DFT results

crystal; space group; method; result
Mo₉P; Amm2; DFT-PBE; "ρ_calc 9.54 g/cm³; energy above the lowest-energy combination of other phases 60 meV per atom; cohesive energy Ec 6.11 eV/atom; DOS at EF 0.65 per eV per atom"
BaSrFe₄O₈; P312; r²SCAN+U; "ρ_calc 4.34 g/cm³; energy above the lowest-energy combination of other phases 67 meV per atom"
TaOs3; Pm-3m; DFT (r2SCAN); "ρ_calc 20.94 g/cm³; cohesive energy Ec 8.23 eV/atom; DOS at EF 0.97 per eV per atom"
BePO₃F; R3; DFT (r2SCAN); "ρ_calc 1.70 g/cm³; energy above the lowest-energy combination of other phases 32 meV per atom; cohesive energy Ec 5.48 eV/atom"
barium tellurite (BaTeO₃); R3m; DFT (r2SCAN); "ρ_calc 5.61 g/cm³; energy above the lowest-energy combination of other phases 108 meV per atom; cohesive energy Ec 4.56 eV/atom"
Mn₂CuBe; P4/nmm; r²SCAN+rVV10; "ρ_calc 6.44 g/cm³; cohesive energy Ec 3.76 eV/atom; DOS at EF 0.21 per eV per atom"
cubic double perovskite barium magnesium tungstate; -; DFT (r2SCAN); "ρ_calc 7.20 g/cm³; energy above the lowest-energy combination of other phases -54 meV per atom; cohesive energy Ec 6.09 eV/atom"
scandium digermanate (Sc₂Ge₂O₇); Fd3̄m; DFT (r2SCAN); "ρ_calc 5.20 g/cm³; energy above the lowest-energy combination of other phases -8 meV per atom; cohesive energy Ec 6.02 eV/atom"